Calculated properties

revTPSS gives FeRhAl₂ [P4/mmm, #123] a D_calc of 7.14 g/cm^3 and a density of states at the Fermi energy of 0.67 per eV per atom.
r2SCAN meta-GGA predicts that KLaSn₃Se₅ [R3m, #160] has a D_calc of 5.13 g/cm^3, an energy above the convex hull of competing phases of 48 meV atom⁻¹ and a cohesive energy per atom of 3.78 eV atom⁻¹.
SevenNet-0 (machine-learned potential) gives L21 FeCo₂Ga a longitudinal wave velocity of the polycrystalline aggregate of 5.346 km/s, a polycrystalline transverse sound velocity of 2.542 km/s and a Debye temperature from elastic constants of 374.9 K.
r2SCAN+U gives ZnCoGe₂O₆ [P1̄, #2] a single-crystal elastic constant C44 of 55.8 GPa, a single-crystal elastic constant C55 of 52.1 GPa, a single-crystal elastic constant C66 of 50.2 GPa, a single-crystal elastic constant C14 of -5.3 GPa, a single-crystal elastic constant C15 of -25.5 GPa and a single-crystal elastic constant C16 of -29.8 GPa.